Compound	Symmetry	System	Method	Remark	Result
Ag$_2$AuBaZn	Imm2, orthorhombic	-	r2SCAN	-	mean Bader charge on barium atoms 1.33 e; mean Bader charge on silver atoms -0.30 e; mean Bader charge on gold atoms -0.88 e; mean Bader charge on zinc atoms 0.15 e
Mn3OF5	C2/m	-	r²SCAN+U	-	maximum phonon wavenumber 627 cm^-1; mean phonon frequency 269 cm^-1; Θ$_D$ from the first moment of the phonon DOS 515 K; largest phonon band gap 57 cm^-1; ZPE 49.9 meV atom⁻¹; c$_v$ at 298 K 0.695 J/g·K
C$_2$HfSiTi$_2$	P6$_3$/mmc, hexagonal	rich: C	r2SCAN	-	surface energy of the most stable facet and termination in the C-rich limit 2.03 J/m²; Φ (lowest-energy face, lowest-energy termination, C-rich limit) 3.93 eV
AlSe$_3$Si	P-31m, trigonal	-	r²SCAN+rVV10	-	selenium electric field gradient (V$_{zz}$) 21.6 ×10²¹ V/m²; quadrupole asymmetry parameter for selenium 0.24
SrO(100) deposited on GeSe(001)	-	-	r²SCAN+rVV10	-	work of separation 0.786 J/m²; shortest film–substrate distance 1.87 angstrom; interfacial dipole -2.32 eV
F$_{10}$Tl$_4$Zn$_3$	I4/mmm, tetragonal	-	r2SCAN	-	VB1–VB2 splitting 0.00 eV
O$_6$SnTeZn	P4$_2$nm, tetragonal	-	r2SCAN	-	ρ 6.59 g/cm3; E$_{hull}$ (compound itself excluded from the hull) -22 meV atom⁻¹; cohesive energy of the solid 4.15 eV per atom
ordered Si$_{0.5}$Ge$_{0.4}$Sn$_{0.1}$	Imm2, orthorhombic	-	HSE06	-	V/N 22 Å^3/atom
AgAs$_3$Sn$_2$	Cc, monoclinic	hole transport	r²SCAN+SOC	The undoped crystal's own electrons and holes change the coefficient by 10 μV/K or more up to 10¹⁹ per cm³ at 300 K, up to 10²⁰ at 600 K and up to 10²⁰ at 900 K, and the second set's often at heavier doping and lower temperature too. Those values, of which some even have their sign reversed, hang on the overlap, and on giving electrons and holes the same relaxation time. r2SCAN can close a real gap. HSE06 gives these bands a gap of 0.04 eV	maximum power factor per unit relaxation time (PF/τ) at 300 K 5.3 ×10¹⁰ W/(m K² s); maximum power factor per unit relaxation time (PF/τ) at 600 K 15 ×10¹⁰ W/(m K² s); maximum power factor per unit relaxation time (PF/τ) at 900 K 24 ×10¹⁰ W/(m K² s)
Ag2Cl6NaSc	R3, No. 146	+1.5% biaxial strain in the (0001) plane, other dimensions held	PBEsol	-	E$_{strained}$ − E$_{unstrained}$ 2.464 meV atom⁻¹; mean in-plane stress σ$_∥$ (positive = tensile) 1.096 GPa
CaYPtZn	Amm2	-	r2SCAN	-	incompressibility 66 GPa
CaCoTeO6	C2	-	r²SCAN+U	-	electron occupation of the 2p subshell per oxygen atom 5.0; band center ε_2p − E$_{VBM}$ of occupied O states -2.52 eV